First-principles data

Q: What does DFT-r2SCAN give for cubic Ca$_{4}$GaAl (space group F$\bar{4}$3m)?
A: The mean Bader charge (Ca) is 1.15 e, the mean Bader charge (Ga) is -2.77 e and the mean Bader charge (Al) is -1.52 e.

Q: What does DFT-r2SCAN give for orthorhombic ScAu$_{2}$Ge (space group Cmcm)?
A: The mean Bader charge (Sc) is 1.69 e, the mean Bader charge (Au) is -0.83 e and the mean Bader charge (Ge) is -0.03 e.

Q: What does DFT-r2SCAN give for tetragonal YZr$_{4}$Co$_{5}$ (space group P4/mmm)?
A: The mean Bader charge (Y) is 1.44 e, the mean Bader charge (Zr) is 1.37 e and the mean Bader charge (Co) is -1.38 e.

Task: estimate the r2SCAN+rVV10 result for rhombohedral Rb$_{3}$Np$_{3}$ZrSe$_{8}$ (space group R$\bar{3}$m).
Answer: mean Bader charge (Rb) 0.80 e, mean Bader charge (Np) 1.79 e, mean Bader charge (Zr) 2.06 e and mean Bader charge (Se) -1.23 e

Q: What does r2SCAN+U+rVV10 give for monoclinic NaSrMnBr$_{5}$ (space group C2/c)?
A: The mean Bader charge (Na) is 0.90 e, the mean Bader charge (Sr) is 1.60 e, the mean Bader charge (Mn) is 1.32 e and the mean Bader charge (Br) is -0.76 e.

Q: What does r2SCAN+rVV10 give for monoclinic C$_{5}$H$_{3}$CuN$_{5}$O$_{2}$ (space group C2/c)?
A: The mean Bader charge (Cu) is 1.17 e, the mean Bader charge (C) is 0.82 e, the mean Bader charge (O) is -1.23 e, the mean Bader charge (N) is -0.66 e and the mean Bader charge (H) is 0.16 e.

Task: estimate the DFT-r2SCAN result for orthorhombic TiCu$_{3}$ (space group Pmmn).
Answer: mean Bader charge (Ti) 1.43 e and mean Bader charge (Cu) -0.48 e

Task: estimate the DFT-r2SCAN result for Ba2RhPt3Ge4 (space group P-4m2).
Answer: mean Bader charge (Ba) 1.29 e, mean Bader charge (Rh) -0.48 e, mean Bader charge (Pt) -1.04 e and mean Bader charge (Ge) 0.25 e

Q: What does DFT-r2SCAN give for tetragonal Hf$_{2}$TaGa$_{2}$ (space group P4/mbm)?
A: The mean Bader charge (Hf) is 1.34 e, the mean Bader charge (Ta) is 0.09 e and the mean Bader charge (Ga) is -1.39 e.

Task: estimate the r2SCAN+rVV10 result for tetragonal AsTe (space group I4/mmm).
Answer: mean Bader charge (As) -0.01 e and mean Bader charge (Te) 0.01 e

Q: What does r2SCAN+rVV10 give for Rb2GaAlTe4 (space group Fddd)?
A: The mean Bader charge (Rb) is 0.83 e, the mean Bader charge (Ga) is 0.73 e, the mean Bader charge (Al) is 2.01 e and the mean Bader charge (Te) is -1.10 e.

Q: What does r2SCAN+rVV10 give for C13H14BrNO4 (space group C2)?
A: The mean Bader charge (C) is 0.15 e, the mean Bader charge (H) is 0.08 e, the mean Bader charge (O) is -0.85 e, the mean Bader charge (N) is 0.44 e and the mean Bader charge (Br) is -0.09 e.

Task: estimate the DFT-r2SCAN result for hexagonal Y$_{2}$IrGa$_{3}$ (space group P6$_{3}$/mmc).
Answer: mean Bader charge (Y) 1.52 e, mean Bader charge (Ir) -1.83 e and mean Bader charge (Ga) -0.40 e

Q: What does r2SCAN+U give for rhombohedral CrV$_{6}$Sb$_{3}$O$_{24}$ (space group R3)?
A: The mean Bader charge (Cr) is 2.02 e, the mean Bader charge (V) is 2.34 e, the mean Bader charge (Sb) is 3.21 e and the mean Bader charge (O) is -1.07 e.

Q: What does r2SCAN+U give for CuIr2O6 (space group P321)?
A: The mean Bader charge (Cu) is 1.36 e, the mean Bader charge (Ir) is 2.02 e and the mean Bader charge (O) is -0.90 e.

Q: What does DFT-r2SCAN give for Ti6CoSn2 (space group P-62m)?
A: The mean Bader charge (Ti) is 0.97 e, the mean Bader charge (Co) is -2.40 e and the mean Bader charge (Sn) is -1.70 e.

Q: What does DFT-r2SCAN give for triclinic NaRh$_{2}$(P$_{2}$O$_{7}$)$_{2}$ (space group P$\bar{1}$)?
A: The mean Bader charge (Na) is 0.92 e, the mean Bader charge (Rh) is 1.70 e, the mean Bader charge (P) is 3.88 e and the mean Bader charge (O) is -1.42 e.

Q: What does DFT-r2SCAN give for orthorhombic Co$_{5}$Ni$_{2}$Rh (space group Pmmn)?
A: The mean Bader charge (Co) is 0.13 e, the mean Bader charge (Ni) is -0.11 e and the mean Bader charge (Rh) is -0.44 e.

Task: estimate the r2SCAN+rVV10 result for rhombohedral FrK$_{2}$Ag$_{3}$Bi$_{2}$ (space group R$\bar{3}$m).
Answer: mean Bader charge (Fr) 0.67 e, mean Bader charge (K) 0.76 e, mean Bader charge (Ag) -0.24 e and mean Bader charge (Bi) -0.74 e

Q: What does DFT-r2SCAN give for hexagonal Y$_{5}$MgIn$_{3}$ (space group P6$_{3}$/mcm)?
A: The mean Bader charge (Y) is 1.34 e, the mean Bader charge (Mg) is 0.14 e and the mean Bader charge (In) is -2.27 e.

Task: estimate the DFT-r2SCAN result for cubic Sr$_{2}$LaSbO$_{6}$ (space group Fm$\bar{3}$m).
Answer: mean Bader charge (Sr) 1.67 e, mean Bader charge (La) 2.09 e, mean Bader charge (Sb) 3.07 e and mean Bader charge (O) -1.41 e

Task: estimate the DFT-r2SCAN result for ScCuSi2 (space group Cmcm).
Answer: mean Bader charge (Sc) 1.56 e, mean Bader charge (Cu) -0.73 e and mean Bader charge (Si) -0.41 e

Q: What does DFT-r2SCAN give for cubic Fe$_{2}$IrAl (space group F$\bar{4}$3m)?
A: The mean Bader charge (Fe) is 0.20 e, the mean Bader charge (Ir) is -2.43 e and the mean Bader charge (Al) is 2.04 e.

Q: What does DFT-r2SCAN give for tetragonal Sr$_{2}$Cr$_{3}$As$_{2}$O$_{2}$ (space group I4/mmm)?
A: The mean Bader charge (Sr) is 1.49 e, the mean Bader charge (Cr) is 0.94 e, the mean Bader charge (As) is -1.48 e and the mean Bader charge (O) is -1.42 e.